Compound; Symmetry; Method; Result
Tl₂LuYO₄; P3m1, no. 156; HSE06+D3; cell volume (8 atoms) 130.3 Å³
Ba₂N (dibarium nitride); R3̄m, no. 166; DFT-r2SCAN; unit-cell volume (hexagonal axes, Z = 3) 320.2 Å³
Fe₂CoMn; R3m, no. 160; PET-OMat-S (machine-learned potential); volume of the unit cell (hexagonal axes, 12 atoms) 124.3 Å³
Y₂MgSn₂; P4/mbm, no. 127; DFT-PBE; conventional cell volume (Z = 2) 266.1 Å³
GdCo₂Ga₃; Cmcm, no. 63; PBE+U; conventional cell volume (Z = 4) 387.1 Å³
BaMg₂Cu₂Sn₂; R3̄m, no. 166; DFT-r2SCAN; "unit cell volume (hexagonal axes) 504.6 Å³; number of atoms in the cell 21"
Tl4AsF; R-3m; SevenNet-0 (machine-learned potential); "volume of the conventional unit cell (hexagonal axes) 518.2 Å³; number of formula units Z 3"
Mn2Os3C; P-6m2; DFT-r2SCAN; volume of the conventional unit cell (Z = 1) 71.82 Å³
Ti₂CuB₂; P4/mbm, no. 127; SevenNet-0 (machine-learned potential); volume of the conventional unit cell (10 atoms) 108.5 Å³
Ba₂MgTe₃; Pnma, no. 62; DFT-r2SCAN; unit cell volume (Z = 4) 911.3 Å³
Ti10AlGa; C2/m; DFT-PBEsol; "unit cell volume 388.6 Å³; number of formula units Z 2; volume per atom 16.19 Å³"
Fe₁₂AlGa₃; Imm2, no. 44; DFT-PBEsol; "cell volume 370.4 Å³; number of formula units Z 2; volume per atom 11.57 Å³"
Ti₂IrPtGe₂; P4̄m2, no. 115; DFT (LDA); "unit cell volume 100.9 Å³; number of atoms in the cell 6"
NaPt₄In₄; R3̄m, no. 166; DFT-r2SCAN; "unit-cell volume (hexagonal axes) 512.7 Å³; number of formula units Z 3"
In₂GaSb₃; I4̄m2, no. 119; DFT (LDA); conventional cell volume (Z = 2) 377.2 Å³
Ti₂Mo; I4/mmm, no. 139; DFT-r2SCAN; volume of the unit cell (6 atoms) 99.12 Å³
SrTiO₃ (strontium titanate); R3m, no. 160; PET-OMAD-S (machine-learned potential); "unit cell volume (hexagonal axes) 176.9 Å³; number of formula units Z 3"
Pt4Au5; I4/mmm; EAM (force field); unit cell volume (18 atoms) 308.4 Å³
Y2TeS2; Immm; HSE06+D3; "unit cell volume (10 atoms) 287.5 Å³; volume per atom 28.75 Å³"
Ti₄Ni₄Si₃Ge; Pm, no. 6; DFT (LDA); "unit cell volume 150.7 Å³; number of atoms in the cell 12"
Cd₂PbSSeTe; I4mm, no. 107; PET-MAD-S 1.6 (machine-learned potential); "cell volume V (Z = 2) 314.3 Å³; volume per atom 26.19 Å³"
A15 Mo₃Ga; Pm3̄n, no. 223; DFT-PBE; volume of the conventional unit cell (Z = 2) 122.3 Å³
Rb2AuI8; C2/m; r2SCAN+rVV10; "unit cell volume 970.0 Å³; number of formula units Z 2; volume per atom 44.09 Å³"
Al2TaNbSe8; C2/m; DFT-PBEsol; "unit-cell volume 525.6 Å³; number of atoms in the cell 24"
URhSn; P-62m; DFT-r2SCAN; "unit cell volume (Z = 3) 192.5 Å³; volume per atom 21.39 Å³"
ZnMoSe₄; P2/c, no. 13; DFT-PBEsol; "cell volume 258.6 Å³; number of formula units Z 2"
Sc3VO7; C2221; DFT-r2SCAN; cell volume (Z = 4) 480.5 Å³
WInO₄; I4₁/a, no. 88; DFT-r2SCAN; "volume of the unit cell 583.5 Å³; number of formula units Z 8"
Cu2NiPSe4; P1; DFT-r2SCAN; unit cell volume (8 atoms) 161.8 Å³
SrPtP; P6̄m2, no. 187; LAK; "unit-cell volume (3 atoms) 67.59 Å³; volume per atom 22.53 Å³"
PbFCl-type barium fluoroiodide; -; DFT-r2SCAN; "unit cell volume 176.1 Å³; number of atoms in the cell 6"
alpha-krypton difluoride; I4/mmm, no. 139; r2SCAN+D3(BJ); "cell volume (Z = 2) 109.6 Å³; volume per atom 18.27 Å³"